Computed values

When Ba$_{6}$IrAu in C2 is calculated with linear response in r2SCAN, the electron-phonon mass enhancement parameter λ at the r2SCAN level is 0.14.

When MoRh$_{8}$ in P$\bar{6}$m2 is calculated with linear response in r2SCAN, the electron-phonon mass enhancement parameter λ at the r2SCAN level is 0.45.

We ran linear response in r2SCAN on Ca$_{3}$Ni$_{7}$B$_{2}$ in R$\bar{3}$m and found that its electron-phonon mass enhancement parameter λ at the r2SCAN level is 0.12.